Calculated properties

crystal	symmetry	system	measured	functional	result
rock-salt caesium fluoride	-	P = 1 GPa	CsF (rock-salt, Fm-3m) at ambient pressure: bulk modulus = 23.5 GPa	PET-OMAD-S (machine-learned potential)	K_0 29 GPa
GaAlSb2	P-4m2	+1.2% biaxial strain in the (001) plane	-	PET-OMAD-S (machine-learned potential)	V/N 29 Å³ per atom